{"compound": "Ga4NPAs2", "space_group": "Pmm2", "method": "PBE+D3(BJ)", "conventional cell volume (Z = 1) [Å³]": 170.7}
{"compound": "HfO4Ti", "space_group": "Pmc21", "method": "PBEsol", "cell volume (12 atoms) [Å³]": 219.6}
{"compound": "MoN8Ti7", "space_group": "Fm-3m", "method": "r²SCAN", "unit cell volume [Å³]": 610.6, "number of formula units Z": 4}
{"compound": "CuScO", "space_group": "P-3", "method": "r²SCAN", "volume of the conventional unit cell (72 atoms) [Å³]": 938.2, "volume per atom [Å³]": 13.03}
{"compound": "Be2Cd3S6Zn", "space_group": "P1", "method": "PBEsol", "unit cell volume (12 atoms) [Å³]": 236.9}
{"compound": "Ag6Ba2S5", "space_group": "P-1", "method": "r²SCAN", "unit cell volume [Å³]": 1212, "number of atoms in the cell": 52}
{"compound": "AsSe2Tl", "space_group": "P21/c", "method": "revPBE+D3", "volume of the unit cell (Z = 16) [Å³]": 1672, "volume per atom [Å³]": 26.13}
{"compound": "Br6LiNaSn2", "space_group": "R3", "method": "PBEsol", "unit cell volume (hexagonal axes) [Å³]": 909.3, "number of formula units Z": 3, "volume per atom [Å³]": 30.31}
{"compound": "Hg3Mg2S5", "space_group": "I-4m2", "method": "r2SCAN+rVV10", "cell volume V [Å³]": 484.6, "number of formula units Z": 2}
{"compound": "GaHg5OP2", "space_group": "Pca21", "method": "r2SCAN+rVV10", "volume of the unit cell [Å³]": 774.4, "number of formula units Z": 4, "volume per atom [Å³]": 21.51}
{"compound": "GePbO2", "space_group": "P4mm", "method": "vdW-DF-cx", "volume of the unit cell (Z = 1) [Å³]": 65.19}
{"compound": "As2GaIn3PSb", "space_group": "Pm", "method": "PBEsol", "unit cell volume (8 atoms) [Å³]": 221.0}
{"compound": "Al8Ca3Sc", "space_group": "R3m", "method": "r²SCAN", "cell volume V (hexagonal axes, Z = 3) [Å³]": 731.2}
{"compound": "B4Mo3W", "space_group": "Imm2", "method": "r²SCAN", "unit-cell volume [Å³]": 164.8, "number of formula units Z": 2, "volume per atom [Å³]": 10.30}
{"compound": "HfMgPdPt", "space_group": "F-43m", "method": "PBEsol", "unit cell volume (16 atoms) [Å³]": 267.1}
{"compound": "BaSi2", "space_group": "P4332", "method": "HSE06", "volume of the conventional unit cell [Å³]": 302.2, "number of atoms in the cell": 12}
{"compound": "N2O21Y16", "space_group": "P1", "method": "HSE06", "unit cell volume (39 atoms) [Å³]": 600.6}
{"compound": "CeP4Sr2Th", "space_group": "P2/m", "method": "r2SCAN+rVV10", "cell volume V (8 atoms) [Å³]": 215.9}
{"compound": "HfTa2W3", "space_group": "Cmm2", "method": "r²SCAN", "volume of the conventional unit cell [Å³]": 208.2, "number of formula units Z": 2}
{"compound": "CsUP3O11", "space_group": "P21/c", "method": "r²SCAN", "unit cell volume (Z = 4) [Å³]": 1006}
{"compound": "Co8NbRu4TaW2", "space_group": "I4mm", "method": "PBEsol", "unit cell volume [Å³]": 394.4, "number of formula units Z": 2}
{"compound": "Br6Rb2Tc", "space_group": "Fm-3m", "method": "r²SCAN", "conventional cell volume (36 atoms) [Å³]": 1184, "volume per atom [Å³]": 32.90}
{"compound": "Si2N2O", "space_group": "Cmc21", "method": "r2SCAN+D3(BJ)-ATM", "volume of the conventional unit cell (Z = 4) [Å³]": 235.4}
{"compound": "K2O6TcU", "space_group": "Fm-3m", "method": "r²SCAN", "unit cell volume [Å³]": 549.6, "number of formula units Z": 4}